formula, space group, functional, result
Sr2RhPd3Ge4, P-4m2, r2SCAN, mean Bader effective charge Q_B of Sr 1.41 e; mean Bader effective charge Q_B of Rh -0.60 e; mean Bader effective charge Q_B of Pd -0.72 e; mean Bader effective charge Q_B of Ge -0.01 e
lanthanum molybdenum oxide La₄Mo₂O₁₁, "P4₂/n, tetragonal", r²SCAN+U, mean Bader effective charge Q_B of La 2.19 e; mean Bader effective charge Q_B of Mo 2.50 e; mean Bader effective charge Q_B of O -1.25 e